Calculated properties

r2SCAN+rVV10 gives the neutral Cd vacancy (V(Cd)) in rhombohedral CdAl₃Sb₃Te (No. 160) (in the cadmium-rich limit) a formation energy of 1.9 eV.

r2SCAN gives a neutral V-on-Sb antisite (next to 10 Ti) in Ti10VSb5 (C2) (32-atom cell, from the pure elements) a formation energy of 2.3 eV.

LDA predicts that the neutral Au vacancy (V(Au)) in tetragonal BaAu₂O₂ (No. 141) (30-atom cell, chemical potentials of the pure elements) (remark: doubtful: it includes the strain energy of another functional's geometry) has a formation energy of 0.6 eV.

r2SCAN predicts that the neutral Si vacancy (V(Si)) in orthorhombic SrCaSi (No. 62) (in the silicon-rich limit) has a formation energy of 2.6 eV.